First-principles data

BaIrNiSi2 in I-4m2 was studied in DFT-PBEsol, where its unit cell volume equals 192.9 Å³ and its number of atoms in the cell equals 10.
Within r2SCAN+U, Ni3Pt3Rh4Ir2O18 in Pbam is found to have a unit cell volume (Z = 2) of 655.2 Å³.
Within hybrid DFT (HSE06), Ti4Ni4In2BiSb in I-4 is found to have a unit cell volume of 414.4 Å³ and a number of atoms in the cell of 24.
Within BLYP, SrCa2Mg6Sb6 in P-31m is found to have a unit cell volume of 461.1 Å³ and a number of formula units Z of 1.
Within GFN1-xTB (tight binding), Al3P2As in C2221 is found to have a unit cell volume of 514.3 Å³ and a number of atoms in the cell of 24.
Within SCAN, scheelite-type BaMoO4 is found to have a unit cell volume (24 atoms) of 398.4 Å³.
double perovskite Ca2TiSiO6 was studied in DFT (r2SCAN), where its unit cell volume equals 407.2 Å³ and its number of atoms in the cell equals 40.
Within DFT (LDA), La4C4S3O in Cm is found to have a unit cell volume (24 atoms) of 491.3 Å³.
Within DFT-PBEsol, BaZnGe in P63/mmc is found to have a unit cell volume (Z = 2) of 159.9 Å³.
Within DFT (r2SCAN), HfSiO4 in Cmmm is found to have a unit cell volume (12 atoms) of 120.9 Å³.
Fe3AlB in Pm-3m was studied in PET-OMat-S (machine-learned potential), where its unit cell volume equals 55.07 Å³ and its number of formula units Z equals 1.
Ag2SiO3 in P212121 was studied in hybrid DFT (HSE06), where its unit cell volume equals 328.6 Å³ and its number of atoms in the cell equals 24.
Within DFT-PBE, Ge2SnZrO6 in Fm-3m is found to have a unit cell volume of 547.3 Å³ and a number of atoms in the cell of 40.
NiRhPdGa in F-43m was studied in DFT-PBEsol, where its unit cell volume equals 208.4 Å³ and its number of atoms in the cell equals 16.
Cs2Ag2ZrTe4 in C222 was studied in r2SCAN+rVV10, where its unit cell volume (Z = 2) equals 651.6 Å³.
Within hybrid DFT (HSE06), TiV2CN2 in P-3m1 is found to have a unit cell volume (Z = 1) of 53.00 Å³.
Within r2SCAN+rVV10, CrNbTe5 in P21/m is found to have a unit cell volume of 385.7 Å³ and a number of atoms in the cell of 14.
Ta3Rh5 in Cmmm was studied in hybrid DFT (HSE06), where its unit cell volume equals 241.6 Å³, its number of formula units Z equals 2 and its volume per atom equals 15.10 Å³.
Within MACE-MPA-0 (machine-learned potential), HfTaTiVSi8 in Cm is found to have a unit cell volume (Z = 2) of 349.8 Å³ and a volume per atom of 14.57 Å³.
Ra2GdCu2CoO7 in Pmmm was studied in r2SCAN+U, where its unit cell volume equals 183.6 Å³, its number of formula units Z equals 1 and its volume per atom equals 14.12 Å³.
SnSi5C3Ge3 in P3m1 was studied in GFN1-xTB (tight binding), where its unit cell volume (12 atoms) equals 205.4 Å³ and its volume per atom equals 17.11 Å³.
HfWO5 in I4mm was studied in DFT (LDA), where its unit cell volume (14 atoms) equals 261.5 Å³.
Within DFT (r2SCAN), CoFe5N6 in C2 is found to have a unit cell volume of 257.5 Å³, a number of atoms in the cell of 24 and a volume per atom of 10.73 Å³.
Within r2SCAN+D3(BJ), LaAgO in P4/nmm is found to have a unit cell volume of 125.3 Å³ and a number of formula units Z of 2.
Within DFT (r2SCAN), Co5CuGa6 in P2/m is found to have a unit cell volume (Z = 1) of 143.4 Å³ and a volume per atom of 11.95 Å³.
Within r2SCAN+D3(BJ), InAlSbAs in Pmm2 is found to have a unit cell volume of 112.8 Å³ and a number of atoms in the cell of 4.
SrZnAsF in P4/nmm was studied in hybrid DFT (HSE06), where its unit cell volume equals 155.4 Å³ and its number of atoms in the cell equals 8.
SnGe in Fmmm was studied in DFT-PBE, where its unit cell volume equals 386.2 Å³, its number of formula units Z equals 8 and its volume per atom equals 24.13 Å³.
RhCo in R-3m was studied in DFT-PBEsol, where its unit cell volume (hexagonal axes) equals 146.1 Å³ and its number of atoms in the cell equals 12.
Within SG4, pyrite-type PbO2 in Pa-3 is found to have a unit cell volume of 155.5 Å³ and a number of atoms in the cell of 12.
PbNb6S16 in Amm2 was studied in DFT-PBEsol, where its unit cell volume (Z = 2) equals 1012 Å³.
Within DFT (r2SCAN), Mn3Cr3Se8 in R-3m is found to have a unit cell volume (hexagonal axes) of 917.3 Å³, a number of atoms in the cell of 42 and a volume per atom of 21.84 Å³.